CaPbBr4 (space group P21212) by optB86b-vdW → density 4.59 g/cm³
Zr3Cr2Ga3 (space group P63/mcm) by DFT (PBEsol) → density 7.30 g/cm³, states at Fermi level 0.58 per eV per atom
CuCrF5 (space group C2/c) by r²SCAN+U → density 4.13 g/cm³, energy above competing phases 25 meV/atom
NiTaTe (space group P21/m) by r²SCAN+rVV10 → density 10.33 g/cm³, cohesive energy 5.52 eV/atom, states at Fermi level 0.564 per eV per atom
K3CuO4 (space group Immm) by DFT (r2SCAN) → density 2.96 g/cm³, energy above competing phases 144 meV/atom, cohesive energy 3.25 eV/atom
BaPdH3 (space group Pm-3m) by DFT (r2SCAN) → density 6.54 g/cm³, cohesive energy 3.17 eV/atom, states at Fermi level 0.15 per eV per atom
Sc2RuZn5 (space group Pn-3m) by DFT (r2SCAN) → density 6.96 g/cm³, cohesive energy 2.98 eV/atom, states at Fermi level 0.50 per eV per atom
BaSn(BO3)2 (space group R-3c) by DFT (r2SCAN) → density 4.81 g/cm³, energy above competing phases -25 meV/atom, cohesive energy 6.08 eV/atom
BaPbO3 (space group Imma) by DFT (r2SCAN) → density 8.26 g/cm³, energy above competing phases -44 meV/atom, cohesive energy 4.59 eV/atom [measured: BaPbO3 (perovskite type): density = 8.352 g/cm³ (X-ray cell volume)]
CrTcF8 (space group C2/c) by DFT (r2SCAN) → density 3.98 g/cm³, energy above competing phases 96 meV/atom, cohesive energy 4.17 eV/atom
Cu3ZnAsO8 (space group R-3m) by DFT (r2SCAN) → density 5.63 g/cm³, cohesive energy 3.72 eV/atom, states at Fermi level 0.025 per eV per atom
Cs3NiO2(O2)2 (space group C2/c) by r²SCAN+U → density 3.86 g/cm³, energy above competing phases 31 meV/atom
Li2RaEuH6 (space group P4/mmm) by DFT (r2SCAN) → density 5.44 g/cm³, cohesive energy 2.64 eV/atom
LuTa2WB8 (space group P6/mmm) by DFT (r2SCAN) → density 11.89 g/cm³, cohesive energy 7.09 eV/atom, states at Fermi level 0.20 per eV per atom
MoZrTiN3 (space group I4mm) by DFT (PBEsol) → density 7.375 g/cm³, mean distance to the nearest neighbour 2.107 Å, lattice constant a 3.088 Å, lattice constant c 13.09 Å, mean distance from the Mo site to its 6 nearest neighbours 2.195 Å
UTcB4 (space group Cmmm) by DFT (r2SCAN) → density 10.23 g/cm³, cohesive energy 6.70 eV/atom, states at Fermi level 0.33 per eV per atom